First-principles data

r2SCAN+SOC run on CuGePO (space group R3m) finished: conventional cell volume (hexagonal axes) = 188.7 Å³, number of formula units Z = 3
DFT-HSE06 run on ErCu3S3 (space group R-3) finished: unit cell volume (hexagonal axes) = 738.4 Å³, number of atoms in the cell = 42, volume per atom = 17.58 Å³